Simulation summary

| compound | space group | functional | result |
|---|---|---|---|
| Na2CdBr4 | Cmmm | DFT-PBEsol | min. optical phonon freq. at Γ (imag. as negative) 46.68 1/cm; one-third of the trace of the high-frequency dielectric tensor 3.229; isotropically averaged refractive index n(λ → ∞) 1.797 |
| Sr6Sb3O2 | I4/mmm | r2SCAN+rVV10 | mean atoms-in-molecules (AIM) basin volume for Sr 20.1 Å3; mean atoms-in-molecules (AIM) basin volume for Sb 56.4 Å3; mean atoms-in-molecules (AIM) basin volume for O 18.7 Å3 |